Compound  Space group  Functional  Least direct gap by QSGW [eV]
Ga2SiS  I-42d  QSGW  2.62